DFT results

| Compound | Symmetry | Case | Theory | Remark | Result |
|---|---|---|---|---|---|
| Be2Sn2As3P | C2 | O_As defect, direct coordinates 0.25 0.74 0.7, Wyckoff symbol 4c | r²SCAN with HSE06 band edges | further charges may be stable | number of unpaired spins in charge state +1 0.00; number of unpaired spins in charge state -1 0.00; number of unpaired spins in charge state -2 1 |
| BaTi5O11 | P21/c | F_O defect, 4e (0.21, 0.57, 0.67) | r²SCAN with HSE06 band edges | further charges may be stable | number of unpaired spins in charge state +1 0.00; number of unpaired spins in charge state 0 1 |
| K3Sm(PO4)2 | P21/m | V_O defect, 2e (0.94, 0.25, 0.9) | r²SCAN with HSE06 band edges | further charges may be stable; By its imaginary polar vibration the perfect crystal would distort at 0 K, and these numbers are for the undistorted form | number of unpaired spins in charge state +2 0.00; number of unpaired spins in charge state +1 1; number of unpaired spins in charge state 0 0.00 |
| Ta4Co5As5 | I-4 | P_As defect, on the 8g position, fractional coordinates 0.09, 0.21, 0.75 | r²SCAN with HSE06 band edges | - | number of unpaired spins in charge state +2 0.00; number of unpaired spins in charge state +1 1; number of unpaired spins in charge state 0 0.00 |
| TiSnO3 | P21/m | F on O's site, site 2e at 0.81 0.25 0.33 | r²SCAN+rVV10 with HSE06 band edges | - | number of unpaired spins in charge state +1 0.00; number of unpaired spins in charge state 0 1; number of unpaired spins in charge state -1 0.00 |
| kyawthuite (BiSbO4) | - | H_i defect | r²SCAN with HSE06 band edges | - | number of unpaired spins in charge state +1 0.00; number of unpaired spins in charge state 0 1; number of unpaired spins in charge state -1 0.00 |
| cuprite Cu2O | - | F_O defect | r²SCAN with HSE06 band edges | - | number of unpaired spins in charge state +1 0.00; number of unpaired spins in charge state 0 1; number of unpaired spins in charge state -1 0.00 |
| BaTa2O6 | P-31m | V_Ta defect | r²SCAN with HSE06 band edges | - | number of unpaired spins in charge state -3 0.00; number of unpaired spins in charge state -4 1; number of unpaired spins in charge state -5 0.00 |